Computed values

PBEsol run on Co4Zn in I4/m finished: unit cell volume = 108.2 Å³, number of formula units Z = 2, volume per atom = 10.82 Å³
PBEsol run on GeO2 in P21/c, no. 14 finished: unit cell volume (48 atoms) = 680.6 Å³
r2SCAN run on Cu3Au-type PtCu3 finished: unit cell volume = 50.00 Å³, number of atoms in the cell = 4
SCAN run on Hf2MoIn in P4/mmm, no. 123 finished: unit cell volume = 78.20 Å³, number of atoms in the cell = 4
r2SCAN run on Tl3MgHg2F9 in P-3m1, no. 164 finished: unit cell volume = 247.7 Å³, number of formula units Z = 1
r2SCAN run on AlSiAs in R3m, no. 160 finished: unit cell volume (hexagonal axes) = 397.1 Å³, number of formula units Z = 6, volume per atom = 22.06 Å³
HISS run on BaTiS3 in Pm-3m, no. 221 finished: unit cell volume = 109.4 Å³, number of formula units Z = 1, volume per atom = 21.89 Å³
SevenNet-0 (machine-learned potential) run on LaPtPO in P4/nmm, no. 129 (remark: doubtful: it relaxed to a cell whose proportions differ from the given one's by over 8%) finished: unit cell volume = 147.5 Å³, number of atoms in the cell = 8
r2SCAN run on Fr3CoH6 in Fm-3m, no. 225 finished: unit cell volume = 758.8 Å³, number of formula units Z = 4, volume per atom = 18.97 Å³
PBE+D3(BJ) run on TaWSe4 in P-6m2, no. 187 finished: unit cell volume (6 atoms) = 123.6 Å³
r2SCAN run on LaPd6ThS8 in Pm-3, no. 200 finished: unit cell volume = 308.2 Å³, number of formula units Z = 1
LDA run on BaPt2B2 in I4/mmm, no. 139 finished: unit cell volume (Z = 2) = 168.2 Å³, volume per atom = 16.82 Å³
MACE-MPA-0 (machine-learned potential) run on Ga4Al4P3As5 in Cm finished: unit cell volume = 718.3 Å³, number of atoms in the cell = 32, volume per atom = 22.45 Å³
HSE06+D3 run on LiZnCl3 in C2/m finished: unit cell volume (20 atoms) = 462.7 Å³
r²SCAN+rVV10 run on Tl2Te in Fm-3m, no. 225 finished: unit cell volume = 467.3 Å³, number of formula units Z = 4
r2SCAN run on Sr2ZnMnO2S2 in P3m1, no. 156 finished: unit cell volume (8 atoms) = 155.8 Å³